Calculated properties

Within PET-OMat-S (machine-learned potential), monoclinic RhNiSi₃Ge (space group P2₁/m) is found to have a unit cell volume of 178.9 Å³ and a number of atoms in the cell of 12.
monoclinic Th₂Te₃Se (space group P2₁/m) was studied in r²SCAN+rVV10, where its volume of the unit cell equals 356.6 Å³ and its number of atoms in the cell equals 12.
Be4Te3S (space group Pm) was studied in r²SCAN+D3(BJ), where its unit-cell volume equals 173.3 Å³, its number of formula units Z equals 1 and its volume per atom equals 21.67 Å³.
monoclinic Co₃Al₈ (space group C2/m) was studied in PET-OMat-S (machine-learned potential), where its unit cell volume (Z = 2) equals 296.0 Å³.
cubic NaLaIrH₆ (space group F4̄3m) was studied in r2SCAN meta-GGA, where its cell volume equals 400.0 Å³ and its number of formula units Z equals 4.
rhombohedral KGdN₂H₂ (space group R3̄m) was studied in HSE06 hybrid DFT, where its unit cell volume (hexagonal axes, Z = 3) equals 239.4 Å³ and its volume per atom equals 13.30 Å³.
hexagonal Zr₃Ta₂Si₃ (space group P6₃/mcm) was studied in DFT (PBE), where its unit cell volume (Z = 2) equals 287.0 Å³.
tetragonal MgCd₃Te₄ (space group P4̄m2) was studied in HSE06 hybrid DFT, where its cell volume V equals 279.5 Å³ and its number of atoms in the cell equals 8.
cubic Cd₃Zn (space group Fm3̄m) was studied in PET-OMAD-S (machine-learned potential), where its conventional cell volume (16 atoms) equals 314.3 Å³ and its volume per atom equals 19.64 Å³.
trigonal InGaAs₂ (space group P3m1) was studied in r²SCAN+D3(BJ), where its unit-cell volume (4 atoms) equals 100.9 Å³ and its volume per atom equals 25.24 Å³.
Within r2SCAN meta-GGA, Sc3Ag2Si4 (space group C2/m) is found to have a unit cell volume (18 atoms) of 317.0 Å³.
Within PET-OMat-S+D3(BJ) (machine-learned potential), rhombohedral AgAlSe₂ (space group R3̄m) is found to have a unit-cell volume (hexagonal axes, Z = 3) of 272.7 Å³.
Within DFT-LDA, V5W4 (space group P-3m1) is found to have a unit cell volume (9 atoms) of 123.6 Å³.
trigonal EuCd₂Sb₂ (space group P3̄m1) was studied in r²SCAN+rVV10, where its unit cell volume equals 146.3 Å³, its number of atoms in the cell equals 5 and its volume per atom equals 29.27 Å³.
Within r²SCAN+D3(BJ), orthorhombic CSe (space group Pnma) is found to have a cell volume of 216.3 Å³ and a number of atoms in the cell of 8.
Within r2SCAN meta-GGA, orthorhombic Ca₃Au₃In (space group Cmcm) is found to have a cell volume V (Z = 4) of 702.0 Å³.
Within r2SCAN meta-GGA, tetragonal AgInS₂ (space group P4̄m2) is found to have a volume of the conventional unit cell of 98.24 Å³ and a number of formula units Z of 1.
monoclinic Si (space group C2/m) was studied in DFT (PBEsol), where its unit cell volume (12 atoms) equals 258.3 Å³.
monoclinic Mg₂Sc₂O₅ (space group C2/c) was studied in r2SCAN meta-GGA, where its unit cell volume (36 atoms) equals 381.2 Å³.
Within r²SCAN+rVV10, orthorhombic SnP₂O₆ (space group Pbca) is found to have a conventional cell volume of 1079 Å³, a number of formula units Z of 8 and a volume per atom of 14.99 Å³.
Within PET-OMat-S (machine-learned potential), tetragonal BaMg₂Cd₃ (space group P4/mmm) is found to have a volume of the unit cell of 159.5 Å³ and a number of formula units Z of 1.
Within PET-OMAD-S (machine-learned potential), ilmenite NaSbO₃ is found to have a cell volume (hexagonal axes, Z = 6) of 397.4 Å³.
Within r²SCAN+rVV10, orthorhombic Rb₅TeCl₃ (space group Cmcm) is found to have a unit-cell volume of 1394 Å³, a number of atoms in the cell of 36 and a volume per atom of 38.72 Å³.
osbornite (TiN) was studied in r2SCAN meta-GGA, where its unit cell volume equals 75.81 Å³ and its number of formula units Z equals 4.
rhombohedral Mg₉Se₈Br₂ (space group R3̄m) was studied in r²SCAN+rVV10, where its unit cell volume (hexagonal axes) equals 1212 Å³ and its number of formula units Z equals 3.
14H-SiC (space group P3m1) was studied in MACE-MPA-0 (machine-learned potential), where its unit cell volume equals 295.8 Å³ and its number of formula units Z equals 14.
Within r²SCAN+rVV10, rhombohedral TlMg₂SbO₆ (space group R3̄) is found to have a unit cell volume (hexagonal axes, Z = 6) of 691.2 Å³.
Within DFT (PBEsol), monoclinic SnSi₄ (space group C2/m) is found to have a unit cell volume of 450.2 Å³ and a number of formula units Z of 4.
Within DFT (PBE), low cristobalite (SiO₂) is found to have a cell volume of 186.4 Å³ and a number of atoms in the cell of 12.
Within r2SCAN meta-GGA, tetragonal LaY₂In₃ (space group P4/mmm) is found to have a unit-cell volume (6 atoms) of 167.5 Å³.
Within r²SCAN+D4, trigonal ScNb₂N₂ (space group P3̄m1) is found to have a cell volume (5 atoms) of 62.30 Å³.
Within r2SCAN meta-GGA, NiPt3H2 (space group R-3m) is found to have a volume of the conventional unit cell (hexagonal axes, 18 atoms) of 183.8 Å³.